Simulation summary

| compound | symmetry | theory | remark | result |
|---|---|---|---|---|
| Pt3MgLiSi | #160 | r²SCAN | - | unit-cell volume (hexagonal axes) 282.1 Å³; number of atoms in the cell 18; volume per atom 15.67 Å³ |
| HfS3 (hafnium trisulfide) | #11 | SevenNet-l3i5+D3(BJ) (machine-learned potential) | - | unit-cell volume (Z = 2) 158.6 Å³ |
| Zn4SSe3 | #156 | Stillinger-Weber (force field) | - | unit-cell volume 176.6 Å³; number of atoms in the cell 8; volume per atom 22.07 Å³ |
| CuLi2AgS2 | #187 | GGA-PBEsol | - | unit-cell volume (Z = 1) 93.68 Å³; volume per atom 15.61 Å³ |
| Ti6CrCo5 | Cmmm | r²SCAN | - | unit-cell volume 319.2 Å³; number of formula units Z 2 |
| Ti2WSi3C6 | P3m1 | r²SCAN | - | unit-cell volume (12 atoms) 140.2 Å³ |
| infinite-layer CuCaO2 | - | OFR2 | - | unit-cell volume 46.20 Å³; number of atoms in the cell 4 |
| CeLaBr6 | #174 | GGA-PBE | - | unit-cell volume 256.3 Å³; number of formula units Z 1; volume per atom 32.04 Å³ |
| HgH2F3 | #11 | r2SCAN+rVV10 | - | unit-cell volume 140.9 Å³; number of atoms in the cell 12 |
| KCsSb3 | #69 | GGA-PBEsol | - | unit-cell volume 1647 Å³; number of atoms in the cell 40 |
| Pt | Fm-3m | SCAN | - | unit-cell volume (4 atoms) 59.16 Å³ |
| CoAsO4 | #12 | r2SCAN+U+rVV10 | - | unit-cell volume 122.6 Å³; number of formula units Z 2 |
| Zn2CuPd | #225 | AM05 | - | unit-cell volume 208.2 Å³; number of atoms in the cell 16 |
| Ac4N2SeO2 | C2/m | GGA-PBEsol | - | unit-cell volume (Z = 2) 432.9 Å³ |
| ZnCu2Ni6 | #69 | HSE06 | doubtful: the cell isn't fully relaxed | unit-cell volume (Z = 4) 427.3 Å³ |
| Ir3TaCa2 | #194 | r²SCAN | - | unit-cell volume 222.8 Å³; number of formula units Z 2 |
| LaAl | #221 | r²SCAN | - | unit-cell volume (2 atoms) 55.26 Å³ |
| L12 Pt3Cr | #221 | LDA | - | unit-cell volume (Z = 1) 56.33 Å³ |
| ZnAg2SiS4 | #7 | r²SCAN | - | unit-cell volume (16 atoms) 332.9 Å³ |
| CdSrK2I6 | #146 | r2SCAN+rVV10 | - | unit-cell volume (hexagonal axes) 1289 Å³; number of atoms in the cell 30; volume per atom 42.96 Å³ |
| NaGaO2 | R-3m | PET-OMat-S (machine-learned potential) | - | unit-cell volume (hexagonal axes, Z = 3) 128.7 Å³ |
| Ca3BAsO3 | P63/mmc | GGA-PBEsol | - | unit-cell volume 265.2 Å³; number of formula units Z 2; volume per atom 16.57 Å³ |
| Cu4LaCsAs4 | #123 | r²SCAN | - | unit-cell volume 212.4 Å³; number of atoms in the cell 10 |
| TiZrBa2O6 | #123 | r²SCAN | - | unit-cell volume 138.4 Å³; number of formula units Z 1 |